monoclinic Cu<sub>2</sub>HgSnSe<sub>3</sub>S in Cm was studied in optB88-vdW, where its unit cell volume equals 402.6 Å³ and its number of atoms in the cell equals 16.
Within LDA, B1 lanthanum monosulphide is found to have a unit cell volume (Z = 4) of 193.9 Å³ and a volume per atom of 24.24 Å³.
cubic LaMgAl<sub>4</sub> in F-43m was studied in MACE-MPA-0 (machine-learned potential), where its unit cell volume equals 501.5 Å³ and its number of atoms in the cell equals 24.
Within r2SCAN, Pd10CdIn in C2/m is found to have a volume of the unit cell of 373.3 Å³, a number of atoms in the cell of 24 and a volume per atom of 15.55 Å³.
monoclinic ordered Cd<sub>0.5</sub>Zn<sub>0.5</sub>O in Cm was studied in PBE, where its unit cell volume (24 atoms) equals 350.2 Å³.
Within r2SCAN, monoclinic In<sub>3</sub>Ga<sub>3</sub>P<sub>4</sub>Sb<sub>2</sub> in Cm is found to have a volume of the conventional unit cell (24 atoms) of 614.5 Å³ and a volume per atom of 25.61 Å³.
monoclinic ordered NiGe<sub>0.25</sub>Si<sub>0.75</sub> in Pm was studied in PW91, where its volume of the conventional unit cell equals 102.0 Å³ and its number of atoms in the cell equals 8.
hexagonal Gd<sub>3</sub>AlVS<sub>7</sub> in P6<sub>3</sub> was studied in r2SCAN, where its cell volume (24 atoms) equals 503.5 Å³ and its volume per atom equals 20.98 Å³.
orthorhombic GaTeBr in Pnma was studied in r2SCAN+D4, where its unit-cell volume (12 atoms) equals 387.8 Å³ and its volume per atom equals 32.32 Å³.
trigonal InGa<sub>3</sub>P<sub>3</sub>Sb in P3m1 was studied in HSE06, where its unit cell volume equals 190.0 Å³ and its number of formula units Z equals 1.
monoclinic silicon dioxide (SiO<sub>2</sub>) in Cc was studied in PBE, where its unit-cell volume equals 376.5 Å³ and its number of atoms in the cell equals 24.
Within HSE06, tetragonal Pd<sub>4</sub>Co<sub>4</sub>Si<sub>3</sub>Ge in I4mm (remark: doubtful: a missing or small moment may come from starting with too little spin, or none) is found to have a unit cell volume of 302.5 Å³ and a number of formula units Z of 2.
trigonal ordered Mg<sub>0.5</sub>Cd<sub>0.5</sub>S<sub>0.5</sub>Se<sub>0.5</sub> in P3m1 was studied in PBE, where its unit cell volume equals 105.4 Å³ and its number of atoms in the cell equals 4.
CuIr3 in Pm-3m was studied in PET-MAD-S 1.6 (machine-learned potential), where its cell volume V equals 55.19 Å³, its number of atoms in the cell equals 4 and its volume per atom equals 13.80 Å³.
SrGeAs2 in I-42d was studied in r2SCAN+rVV10, where its unit-cell volume equals 421.0 Å³ and its number of atoms in the cell equals 16.
Within r2SCAN, monoclinic Cr<sub>6</sub>AlGa<sub>2</sub>C<sub>3</sub> in C2/m (remark: doubtful) is found to have a conventional cell volume of 277.8 Å³ and a number of formula units Z of 2.
Within MACE-MPA-0+D3(BJ) (machine-learned potential), TiO2 in P3221 is found to have a volume of the unit cell (9 atoms) of 167.9 Å³ and a volume per atom of 18.65 Å³.
monoclinic Pb<sub>3</sub>C<sub>5</sub> in Cm was studied in rev-vdW-DF2, where its volume of the conventional unit cell (16 atoms) equals 298.7 Å³.
Within PET-OMAD-S (machine-learned potential), orthorhombic Ba<sub>3</sub>SSe<sub>2</sub> in Immm is found to have a unit cell volume of 409.9 Å³ and a number of atoms in the cell of 12.
Within PET-MAD-S 1.6 (machine-learned potential), Al2AsSb in Pmc21 is found to have a cell volume of 209.0 Å³, a number of formula units Z of 2 and a volume per atom of 26.12 Å³.
Within r2SCAN, triclinic Bi<sub>7</sub>TaSi<sub>8</sub>O<sub>28</sub> in P1 is found to have a unit cell volume (44 atoms) of 607.6 Å³.
hcp gold was studied in PBEsol, where its unit cell volume equals 34.04 Å³ and its number of atoms in the cell equals 2.
Within r2SCAN, orthorhombic ordered In<sub>0.5</sub>Al<sub>0.5</sub>N in Pna2<sub>1</sub> is found to have a cell volume V (16 atoms) of 203.4 Å³.
Within LDA, rhombohedral B<sub>2</sub>AsSb in R3m is found to have a unit-cell volume (hexagonal axes, 12 atoms) of 183.5 Å³.